| Crystal | Symmetry | System | Theory | Result | experiment |
|---|---|---|---|---|---|
| MgRu2B2 | P4/mbm | Cu substituting for Ru, 1 in 12 | r2SCAN+rVV10 | density of states within about 0.4 eV of the Fermi level 0.303 states/eV per atom | - |
| c-In$_2$O$_3$ | - | nonmagnetic calculation | r2SCAN | density 7.04 g/cm³; cohesive energy 4.51 eV/atom | In2O3 (D5_3, Ia-3): density = 7.179 g/cm³; In2O3 (cubic, Ia-3): cohesive energy = 2152 kJ/mol (atomization energy at 0 K) |
| trigonal MoP$_4$Ta$_2$W | P3m1 | - | PBEsol | bulk modulus 230 GPa | - |
| orthorhombic CaPb$_3$Te$_4$ | Cmmm | - | r2SCAN+rVV10 | formation energy -0.83 eV per atom | - |